First-principles data

r2SCAN, with independent particles run on MgTi4Co5 (R-3m) finished: film extinction coefficient at 193 nm = 1.91, Re(ñ) of the film at 193 nm = 1.04, thickness for OD 3 at 193 nm = 59 nm
r2SCAN+U with the gap of HSE06, with independent particles run on Cu2ZnTi2Ta2O12 (Pnn2) finished: film extinction coefficient at 193 nm = 1.15, Re(ñ) of the film at 193 nm = 2.25